Calculated properties

Crystal, Symmetry, Functional, Remark, Formation energy [eV/atom]
rhombohedral Zr5Al2Si3, "R-3m, no. 166", MS1, doubtful: it includes the strain energy of another functional's geometry, -0.40